Computed values

- Bi1 In1 O7 Si2 [C2, #5]: MACE-MPA-0 (machine-learned potential) lowest ω_opt(Γ) (< 0 if imaginary) 73.10 cm^-1
- Ba1 In4 P4 Sr3 [I4mm, #107]: hybrid DFT (HSE06) calculated bandgap 0.00 eV